Calculated properties

Crystal	Symmetry	Method	Remark	Total magnetic moment per formula unit [μB]
Al3As2CuSe2	#115	r²SCAN+rVV10	-	0.00
BeF6Li2Sr	#1	HSE06	-	0.00
NiPd2Te2	P321	r2SCAN	-	0.00
FeGe3SSeTe2	#6	PBE	not the ground state	3.99
ferric oxide (Fe2O3)	#163	r²SCAN+U	-	5.0
FePb2	#140	r2SCAN	-	2.83
BaLu2O6Th	#26	HSE06	-	0.00
TiMn2	P63/mmc	LAK	in its own antiferromagnetic order	0.00